{"formula": "Ga3Te2Se(001)", "sg": "Cmcm, #63", "xc": "r2SCAN+rVV10", "surface energy [J/m²]": 0.12}